First-principles data

Compound  Theory  Remark  Electron barrier height [eV]  Hole barrier height [eV]
BeTe(001)–Ag interface  r²SCAN with HSE06 band edges  this method failed a lab check: a barrier's change between two contacts on one III–V crystal; this method failed a lab check: a barrier's change between two nitrides or other such compounds on Si or Ge  1.95  0.455
ZrW2 on GaN(0001)  r²SCAN with HSE06 band edges  this method failed its lab check  1.88  1.27